compound & symmetry & functional & remark & result \\
\hline
CdFe$_{2}$PaO$_{6}$ (cadmium iron protactinium oxide) & P1 & r2SCAN+U & - & net magnetic moment 1.0 μB/formula unit \\
NaNi2O4 & P21/m & r2SCAN+U & the magnetic order is undecided & net magnetic moment 1.00 μB per formula unit \\
Ta-Cr-Fe compound Ta$_{2}$CrFe$_{3}$ & Cmcm & GGA-PBE & another spin order may be lower & total magnetic moment per formula unit 0.98 μB \\
TlTaSe$_{3}$ (thallium tantalum selenide) & Pnma & r²SCAN & - & net magnetic moment 0.00 μB/formula unit \\
LiP$_{3}$H$_{2}$ & P2$_{1}$/c & r²SCAN & - & net magnetic moment 0.00 μB per formula unit \\
CoTe$_{2}$ (cobalt ditelluride) & P$\bar{3}$m1 & r2SCAN+rVV10 & - & net magnetic moment 0.00 μB per formula unit \\
Au2Sn2BO5(BO3) & P21 & r2SCAN+rVV10 & - & total spin moment 0.00 μB/formula unit \\
ZnAlPSe & Pmn2$_{1}$ & r2SCAN+rVV10 & - & net magnetic moment 0.00 μB per formula unit \\
Zr2WVO8 & Cmmm & r2SCAN+rVV10 & another spin order may be lower & net moment per formula unit 3.0 μB \\
Y2CoRuO6 & P21/c & r²SCAN & - & total magnetic moment 0.00 μB/formula unit \\
monoclinic ferroelectric tin hexathiohypodiphosphate & - & DFT-LDA & - & total magnetic moment per formula unit 0.00 μB \\
Ba$_{2}$V$_{3}$MoO$_{4}$F$_{17}$ & P1 & HSE & - & magnetic moment per formula unit 0.00 μB \\
Al$_{2}$SiB$_{2}$ & P6$_{3}$cm & r²SCAN & - & magnetic moment 0.00 μB per formula unit \\
KInBr$_{2}$ (potassium indium bromide) & Pnma & r2SCAN+rVV10 & - & magnetic moment 0.00 μB per formula unit \\
CdMnZnTe3 & Imm2 & PW91+U & other calculations of this phase find no net moment & magnetic moment 5.00 μB/formula unit \\
BaFeRhO$_{6}$ (barium iron rhodium oxide) & P312 & r2SCAN+U & - & magnetic moment per formula unit 0.00 μB \\
Ra$_{2}$SrUO$_{6}$ (radium strontium uranium oxide) & P2$_{1}$/c & r²SCAN & - & total magnetic moment 0.00 μB/formula unit \\
Nd$_{3}$Cu$_{4}$Sn$_{2}$Ge$_{2}$ (neodymium copper tin germanide) & Immm & r²SCAN & 4f moments left out & net moment 0.00 μB/formula unit \\
GeSbSe$_{2}$Br & R3m & r2SCAN+rVV10 & - & total magnetic moment per formula unit 0.00 μB \\
LaTiO$_{3}$ (lanthanum titanium trioxide) & P$\bar{3}$m1 & HSE & another spin order may be lower & magnetic moment per formula unit 1.0 μB \\
Ba$_{2}$Sr$_{5}$Bi$_{3}$O$_{2}$ (barium strontium bismuth oxide) & I4/mmm & r2SCAN+rVV10 & - & net moment 0.81 μB per formula unit \\
Cr-Ni-Rh compound CrNi$_{3}$Rh$_{12}$ & P4/mmm & r²SCAN & - & magnetic moment per formula unit 5.62 μB \\
ThNi$_{2}$Ge$_{2}$ (thorium nickel germanide) & I4/mmm & r²SCAN & - & magnetic moment 0.00 μB/formula unit \\
InTaS$_{2}$ (indium tantalum sulfide) & P$\bar{6}$m2 & r2SCAN+rVV10 & - & net magnetic moment 0.00 μB per formula unit \\